Calculated properties

Task: estimate the DFT-r2SCAN result for Be5Fe (No. 216).
Answer: C11 279 GPa, C12 51.2 GPa and C44 136 GPa

Q: What does DFT-r2SCAN give for Mo3B2 (Immm)?
A: The unscreened Drude plasma energy is 4.82 eV, the minimum Drude plasma frequency over polarization directions is 4.29 eV, the solar absorptance at zero transmittance is 38 %, the T_lum (film thickness 10 nm) is 19 %, the hyperbolic bandwidth is 0.00 eV and the mean imaginary dielectric constant ε₂ due to interband transitions at wavelengths of 800 to 2500 nm is 48.